First-principles data

RbIn2MoF8 (C2/m) by r²SCAN+U -> effective density of states in the valence band at 300 K 3.6e+19 cm⁻³, ΔE to next VB (same spin) 0.44 eV, energy separation between the spin-up and spin-down valence-band maxima 0.52 eV
CaInMoF6 (P-31c) by r²SCAN+U -> effective density of states in the valence band at 300 K 7.3e+19 cm⁻³, ΔE to next VB (same spin) 0.20 eV, energy separation between the spin-up and spin-down valence-band maxima 0.51 eV
Tl2UCl5F (Cm) by r²SCAN+rVV10 -> effective density of states in the valence band at 300 K 6.4e+20 cm⁻³, ΔE to next VB (same spin) 0.09 eV, energy separation between the spin-up and spin-down valence-band maxima 2.08 eV
La4Ir6O19 (I23) by r2SCAN -> effective density of states in the valence band at 300 K 7.8e+19 cm⁻³, ΔE to next VB (same spin) 0.03 eV, energy separation between the spin-up and spin-down valence-band maxima 0.05 eV
CsCuScBr6 (P1) by r²SCAN+rVV10 -> effective density of states in the valence band at 300 K 9.9e+19 cm⁻³, ΔE to next VB (same spin) 0.16 eV, energy separation between the spin-up and spin-down valence-band maxima 0.06 eV
Fr2Rh3S4 (Fmmm) by r²SCAN+rVV10 -> effective density of states in the valence band at 300 K 8.5e+19 cm⁻³, ΔE to next VB (same spin) 0.00 eV, energy separation between the spin-up and spin-down valence-band maxima 0.74 eV
Cs4VS4 (P4_2/nmc) by r²SCAN+rVV10 -> effective density of states in the valence band at 300 K 9.9e+19 cm⁻³, ΔE to next VB (same spin) 0.00 eV, energy separation between the spin-up and spin-down valence-band maxima 1.56 eV
C6H13Cl3CoN2 (P2_1) by r²SCAN+rVV10 -> effective density of states in the valence band at 300 K 9.7e+20 cm⁻³, ΔE to next VB (same spin) 0.00 eV, energy separation between the spin-up and spin-down valence-band maxima 0.68 eV
Ba2Be2UO6 (R-3m) by r²SCAN+U -> effective density of states in the valence band at 300 K 2.1e+20 cm⁻³, ΔE to next VB (same spin) 0.29 eV, energy separation between the spin-up and spin-down valence-band maxima 2.69 eV
K2CeYS4 (P2/m) by r²SCAN+rVV10 -> effective density of states in the valence band at 300 K 1.4e+21 cm⁻³, ΔE to next VB (same spin) 2.01 eV, energy separation between the spin-up and spin-down valence-band maxima 2.04 eV
MgZn4Co6O16 (Cm) by r²SCAN+U -> effective density of states in the valence band at 300 K 1.3e+21 cm⁻³, ΔE to next VB (same spin) 0.00 eV, energy separation between the spin-up and spin-down valence-band maxima 0.01 eV
NpV2O6 (C2/m) by r²SCAN+U -> effective density of states in the valence band at 300 K 1.5e+20 cm⁻³, ΔE to next VB (same spin) 0.16 eV, energy separation between the spin-up and spin-down valence-band maxima 1.94 eV